First-principles data

1. Ba2Pt4AuSn3 in P-4m2: r2SCAN electrons per atom (filled shells, Sn 5s) 1.6, band centre from the Fermi level (filled shells, Sn 5s) -7.61 eV, electrons per atom (filled shells, Sn 5p) 2.9, band centre from the Fermi level (filled shells, Sn 5p) -3.23 eV
2. triclinic Cs₄PdAs₂S₈ in P1̄, no. 2: r2SCAN+rVV10 electrons per atom (filled shells, Cs 5p) 6.0, band centre from the valence band top (filled shells, Cs 5p) -7.58 eV, electrons per atom (filled shells, Pd 4d) 8.9, band centre from the valence band top (filled shells, Pd 4d) -2.15 eV, electrons per atom (filled shells, As 4s) 1.4, band centre from the valence band top (filled shells, As 4s) -12.80 eV
3. Hf3Fe2Rh in P4/mmm: r2SCAN electrons per atom (filled shells, Hf 5d) 3.0, band centre from the Fermi level (filled shells, Hf 5d) -2.57 eV, electrons per atom (filled shells, Fe 3d) 6.9, band centre from the Fermi level (filled shells, Fe 3d) -1.65 eV, electrons per atom (filled shells, Rh 4d) 8.3, band centre from the Fermi level (filled shells, Rh 4d) -3.38 eV
4. monoclinic Li₃Y₂ScSe₆ in C2/m, no. 12: r2SCAN electrons per atom (filled shells, Y 4d) 1.8, electrons per atom (filled shells, Sc 3d) 1.6, electrons per atom (filled shells, Se 4p) 4.9, band centre from the valence band top (filled shells, Se 4p) -1.94 eV